DFT results

According to r2SCAN+rVV10, C10H2N4O8Pb3 [C2/c] has a 6s orbital population per Pb atom (occupied states) of 1.9, a barycentre of the filled part of the Pb 6s band referenced to the valence band edge Ev of -5.03 eV, a 6p orbital population per Pb atom (occupied states) of 1.0, a barycentre of the filled part of the Pb 6p band referenced to the valence band edge Ev of -2.97 eV, a 2p orbital population per C atom (occupied states) of 2.3 and a barycentre of the filled part of the C 2p band referenced to the valence band edge Ev of -5.47 eV. At the r2SCAN+rVV10 with HSE06 band edges level, Hg vacancy in HgZn2Te3 [Cc] shows a (0/−1) CTL above the VBM of 0.03 eV, a (0/−1) CTL below the CBM of 1.41 eV, a (−1/−2) CTL above the VBM of 0.11 eV and a (−1/−2) CTL below the CBM of 1.33 eV. At the r2SCAN+rVV10 level, non-crystalline Al0.39Zn0.35In0.26O1.32 (remark: a learned potential made the glass) shows an average Born effective charge of Al of 2.78 e, an average Born effective charge of In of 3.17 e, an average Born effective charge of O of -2.00 e and an average Born effective charge of Zn of 2.11 e. At the HSE06+SOC level, the CdSe0.5625S0.4375/Cd0.125Mg0.875S0.25Te0.75 interface grown on GaSb(001) shows a conduction band offset ΔEc (positive if lower in CdSe0.5625S0.4375) of 1.213 eV, a calculated band gap Eg of CdSe0.5625S0.4375 of 1.574 eV and a calculated band gap Eg of Cd0.125Mg0.875S0.25Te0.75 of 2.394 eV. At the DFT (r2SCAN) level, α-Ba2P2O7 shows a slope of ω(P) for the highest-energy phonon of 5.5 cm-1/GPa, a γi of the highest-frequency mode of 0.28, a lowest mode Grüneisen parameter γi, excluding modes below 50 cm-1 of -0.3 and a bulk modulus of 59 GPa. According to DFT (r2SCAN), the (100) surface of ZrOsSi [Pnma] has an electron work function of 3.1 eV. According to r2SCAN+rVV10, GaSiSe [R-3m] (T/K = 600) has a median speed of heat-carrying phonons along the highest-κ direction of 2.1 km s⁻¹ and a median τ of heat-carrying phonons along the κ_max direction of 31 ps. At the r2SCAN+rVV10 with HSE06 band edges level, a film of rhombohedral NaLuS2(0001) on orthorhombic ScAlN2(110) [wurtzite (10-10)] shows a valence band offset ΔEv (positive if lower in ScAlN2) of 0.66 eV and a conduction band offset ΔEc (positive if lower in ScAlN2) of -0.30 eV. At the DFT (r2SCAN) level, La6YMg5 [Cmmm] shows a Fermi-level density of states of 1.04 per eV per atom. According to r2SCAN+rVV10 with HSE06 band edges, a bilayer with WTe2 on top of ZrS2 (remark: unreliable, as it has next to no gap; this method failed a lab check: barrier for holes) has a valence band offset ΔEv (positive if lower in WTe2) of -2.053 eV. At the r2SCAN+rVV10 with HSE06 band edges level, a Mg atom occupying a Ga lattice site in Ga2Te3 [Cc] (4a position (0, 0.09, 0), optimal growth conditions for forming this defect) shows a formation energy with the Fermi level at midgap of 0.17 eV. According to r2SCAN and r2SCAN+rVV10, Rb2SiS3 [C2/m] has an ε_inf of 3.30, an ε_ionic of 3.16, an optical index n of 1.82, a birefringence Δn of 0.125, a reflectance R (hν < Eg) of 0.084 and an electronic polarizability αe of 18.0 Å³ per formula unit. According to hybrid DFT (HSE06), the (11-20) Zn2HgMgS4 surface [R3m] (d_slab = 9.8 Å) has a calculated lowest direct band-gap energy E_dir of 2.712 eV. According to r2SCAN+rVV10, C10H14Cl2N10O [P2/c] has an energy above the convex hull of 119 meV atom⁻¹, a cohesion energy of 4.68 eV per atom and a calculated density of 1.66 g/cm³. At the WC level, InScZnO4 [R3m] shows an electron effective mass m* of 0.26 m0. According to r2SCAN+rVV10, SnGeSeS [P21/m] has a volume of 24 A^3/atom.